Calculated properties

formula, symmetry, case, theory, vibrational entropy at 300 K by SCPH in a potential corrected to PBEsol [J/(mol K)]
CaAgCl3, R-3c, temperature: 300, "self-consistent phonons (a learned potential corrected by PBEsol, on DFT's structure as the potential relaxed it when warm)", 213.0